formula  symmetry  case  experiment  theory  remark  result
ZrMn6GaSi5  P-6m2  -  -  PBEsol+DMFT  -  electronic heat capacity coefficient γ 106.07 mJ/(mol K²)
Mo5B6  Cmmm, #65  -  -  r2SCAN, harmonic  -  ratio of the lowest phonon gap's upper edge to its lower (1 if there is no gap) by r2SCAN 1.53; zero-point energy by r2SCAN 75.4 meV per atom; vibrational entropy at 298 K by r2SCAN 180 J/(mol K)
BaPdSi  P213  -  -  r²SCAN  -  isochoric heat capacity (50 K) 29.4 J/(mol K); isochoric heat capacity (100 K) 50.4 J/(mol K); isochoric heat capacity (200 K) 65.7 J/(mol K); isochoric heat capacity (298 K) 70.5 J/(mol K); isochoric heat capacity (600 K) 73.8 J/(mol K); isochoric heat capacity (1000 K) 74.4 J/(mol K)
BaAg2GaO4  I222, #23  -  -  r²SCAN  -  energy above hull 76 meV/atom; cohesive energy 4.22 eV/atom; states at Fermi level 0.45 per eV per atom; unenhanced Sommerfeld coefficient 8.48 mJ/(mol K²); density 6.77 g/cm³
Li2UHf2Se6  C2/m, #12  -  -  r²SCAN  -  energy above hull 45 meV/atom; cohesive energy 4.83 eV/atom; states at Fermi level 0.30 per eV per atom; unenhanced Sommerfeld coefficient 7.8 mJ/(mol K²); density 7.02 g/cm³; formation energy with spin-orbit coupling -1.505 eV/atom
Ti2CN4  P-3m1  -  -  GGA-PBEsol  -  heat capacity at constant pressure at 300 K 117.46 J/(mol K); entropy at 298.15 K 106.68 J/(mol K); long-wavelength refractive index (mean over directions) 3.228
ScHf2Zn6  P6/mmm, #191  -  -  r²SCAN  -  energy above hull 7 meV/atom; cohesive energy 3.16 eV/atom; states at Fermi level 0.51 per eV per atom; unenhanced Sommerfeld coefficient 10.80 mJ/(mol K²); density 8.80 g/cm³; formation energy with spin-orbit coupling -0.320 eV/atom
FeNiPt2  Cmmm, #65  -  FeNiPt2 (ferronickelplatinum, P4/mmm): density = 15.39 g/cm³  r²SCAN  -  energy above hull 56 meV/atom; cohesive energy 5.42 eV/atom; states at Fermi level 0.78 per eV per atom; unenhanced Sommerfeld coefficient 7.36 mJ/(mol K²); density 15.47 g/cm³; formation energy with spin-orbit coupling -0.236 eV/atom
Au2SnSb  P4/mmm, #123  -  -  r²SCAN  -  energy above hull 30 meV/atom; cohesive energy 3.22 eV/atom; states at Fermi level 0.44 per eV per atom; unenhanced Sommerfeld coefficient 4.12 mJ/(mol K²); density 11.4 g/cm³; formation energy with spin-orbit coupling -0.056 eV/atom
Zr5TaSi4  P4/m, #83  -  -  r²SCAN  -  energy above hull 7 meV/atom; cohesive energy 6.41 eV/atom; states at Fermi level 0.58 per eV per atom; unenhanced Sommerfeld coefficient 13.6 mJ/(mol K²); density 6.85 g/cm³; formation energy with spin-orbit coupling -0.898 eV/atom
TiIrCuAl  F-43m, #216  -  -  r²SCAN  -  energy above hull 8 meV/atom; cohesive energy 5.54 eV/atom; states at Fermi level 0.84 per eV per atom; unenhanced Sommerfeld coefficient 7.88 mJ/(mol K²); density 9.86 g/cm³; formation energy with spin-orbit coupling -0.715 eV/atom
D019 Sc3In  -  -  density = 4.38 g/cm³ (hexagonal)  r²SCAN  -  energy above hull 0.0 meV/atom; cohesive energy 4.00 eV/atom; states at Fermi level 0.77 per eV per atom; unenhanced Sommerfeld coefficient 7.32 mJ/(mol K²); density 4.48 g/cm³
Cr3S4  R-3, #148  at 4 gigapascals  -  PBEsol+DMFT  -  electronic heat capacity coefficient γ 13.804 mJ/(mol K²)
La2FeRh3As4  P-4m2, #115  -  -  r²SCAN  -  energy above hull 53 meV/atom; cohesive energy 5.00 eV/atom; states at Fermi level 0.42 per eV per atom; unenhanced Sommerfeld coefficient 9.8 mJ/(mol K²); density 8.39 g/cm³
HfTiSi  P-62m  -  -  PBEsol+DMFT  -  electronic heat capacity coefficient γ 3.582 mJ/(mol K²)
Ir3NiAu  P2/c, #13  periodic 2/2 multilayer  -  PBEsol+DMFT  -  electronic heat capacity coefficient γ 19.470 mJ/(mol K²)
Tm6BiO12  R-3  -  -  r²SCAN  -  energy above hull 15 meV/atom; states at Fermi level 0.42 per eV per atom; unenhanced Sommerfeld coefficient 18.6 mJ/(mol K²); density 9.36 g/cm³; net moment without 4f moments 1 μB per formula unit; formation energy with spin-orbit coupling -3.317 eV/atom
Sc2HfInC  P4/mmm, #123  -  -  r²SCAN  -  energy above hull 25 meV/atom; cohesive energy 5.62 eV/atom; states at Fermi level 0.39 per eV per atom; unenhanced Sommerfeld coefficient 4.60 mJ/(mol K²); density 7.11 g/cm³; formation energy with spin-orbit coupling -0.737 eV/atom
Cu3PSe4  P-43m, #215  -  -  GGA-PBEsol  -  lowest optical phonon at the zone centre (negative if imaginary) 60.61 cm⁻¹; mean linear thermal expansion coefficient at 300 K 9.222 10⁻⁶/K; mean Grüneisen parameter at 300 K 1.041; heat capacity at constant pressure at 300 K 191.60 J/(mol K); entropy at 298.15 K 294.48 J/(mol K)
Y8AuIn3  P63mc  -  -  r²SCAN  -  energy above hull 3 meV/atom; cohesive energy 4.18 eV/atom; states at Fermi level 0.76 per eV per atom; unenhanced Sommerfeld coefficient 21.5 mJ/(mol K²); density 6.16 g/cm³; formation energy with spin-orbit coupling -0.556 eV/atom
Sr2Ag(BO3)2  C2/m, #12  -  -  r²SCAN  -  vibrational entropy (50 K) 20 J/(mol K); vibrational entropy (100 K) 69 J/(mol K); vibrational entropy (200 K) 160 J/(mol K); vibrational entropy (298 K) 230 J/(mol K); vibrational entropy (600 K) 382 J/(mol K); vibrational entropy (1000 K) 510 J/(mol K)
Ba2AgP  R-3m, #166  -  -  r2SCAN+rVV10  -  isochoric heat capacity (50 K) 58.4 J/(mol K); isochoric heat capacity (100 K) 82.4 J/(mol K); isochoric heat capacity (200 K) 94.4 J/(mol K); isochoric heat capacity (298 K) 97.2 J/(mol K); isochoric heat capacity (600 K) 99.2 J/(mol K); isochoric heat capacity (1000 K) 99.6 J/(mol K)
Mo2WIn3O12  C2/m, #12  lattice parameters set to Mo2WAl3O12 values  -  PBEsol+DMFT  -  electronic heat capacity coefficient γ 23.65 mJ/(mol K²)
CoNi3Si4  Pm, #6  double counting: fixed, bands: r2scan, kelvin: 600  -  r2SCAN+DMFT at 600 K with a fixed double counting  -  magnetic ions' share of the states at the poorer edge of the gap by DMFT, taken as 0 if there is no gap or a wide band sets it 0.00 %; electronic heat capacity coefficient by DMFT 4.8 mJ/(mol K²)
CaYO(BO3)  Pnma  -  -  r²SCAN  -  vibrational entropy (50 K) 5.6 J/(mol K); vibrational entropy (100 K) 26.6 J/(mol K); vibrational entropy (200 K) 77.0 J/(mol K); vibrational entropy (298 K) 120.4 J/(mol K); vibrational entropy (600 K) 218.4 J/(mol K); vibrational entropy (1000 K) 300.3 J/(mol K)
V5Se2  I4/mmm  on the lattice of Nb5Se2  -  PBEsol+DMFT  -  electronic heat capacity coefficient γ 26.089 mJ/(mol K²)
amorphous yttrium hafnium titanium oxide (Y0.54Hf0.34Ti0.12O1.73)  -  -  -  r2SCAN+rVV10  a learned potential made the glass  vibrational entropy at 300 K 2.48 k_B per atom; zero-point energy 64.1 meV/atom
K5PoO6  C2/m  -  -  r²SCAN  -  energy above hull 58 meV/atom; cohesive energy 3.28 eV/atom; states at Fermi level 0.74 per eV per atom; unenhanced Sommerfeld coefficient 20.9 mJ/(mol K²); density 3.82 g/cm³; formation energy with spin-orbit coupling -1.262 eV/atom
InAl5P6  C222  -  -  PET-OMAD-S (machine-learned potential)  -  lowest optical phonon at the zone centre (negative if imaginary) 80.61 cm⁻¹; mean linear thermal expansion coefficient at 300 K 2.948 10⁻⁶/K; mean Grüneisen parameter at 300 K 0.428; heat capacity at constant pressure at 300 K 253.1 J/(mol K); entropy at 298.15 K 280.3 J/(mol K)
La3Pd4Zn4  C2/m  -  -  r²SCAN  -  energy above hull 39 meV/atom; cohesive energy 3.78 eV/atom; states at Fermi level 0.60 per eV per atom; unenhanced Sommerfeld coefficient 15.6 mJ/(mol K²); density 7.84 g/cm³
Ba6AsP3  R3  -  -  r2SCAN+rVV10  -  isochoric heat capacity (50 K) 126 J/(mol K); isochoric heat capacity (100 K) 196 J/(mol K); isochoric heat capacity (200 K) 233 J/(mol K); isochoric heat capacity (298 K) 242 J/(mol K); isochoric heat capacity (600 K) 247 J/(mol K); isochoric heat capacity (1000 K) 249 J/(mol K)
Y3MgZn8  R3m, #160  -  -  r²SCAN  -  energy above hull 57 meV/atom; cohesive energy 2.49 eV/atom; states at Fermi level 0.40 per eV per atom; unenhanced Sommerfeld coefficient 11.2 mJ/(mol K²); density 6.17 g/cm³